{"compound": "C3FN", "space_group": "#11", "method": "rVV10", "wavenumber of the lowest-lying optical phonon at the Brillouin zone centre (negative if imaginary) [cm⁻¹]": 64.02}
{"compound": "rhombohedral Bi", "space_group": "#166", "experiment": "bulk modulus 31.5 GPa (298 K, isothermal)", "method": "r2SCAN+rVV10", "pressure derivative of the highest mode frequency [cm-1/GPa]": -1.9, "mode gamma of the highest-energy phonon": -0.50, "minimum mode Grüneisen parameter for frequencies at or above 50 cm-1": -1.6, "bulk modulus [GPa]": 31}
{"compound": "LiSbP4O12", "space_group": "#15", "method": "DFT-r2SCAN", "E_f [eV atom⁻¹]": -2.2}
{"compound": "TlBr2", "space_group": "#52", "method": "a calculation of effective masses (r2SCAN on HSE06's structure, without spin-orbit coupling)", "absolute CBM offset between spin channels [eV]": 0.00, "CB to CB+1 separation ΔE at the CBM k-point [eV]": 0.10, "smallest energy separation to the next band among states near the valence band maximum [eV]": 0.00, "mh* along the lightest direction [m₀]": 7.42, "largest principal effective mass of holes [m₀]": 9.55, "splitting between the spin-up and spin-down valence band maxima [eV]": 0.00}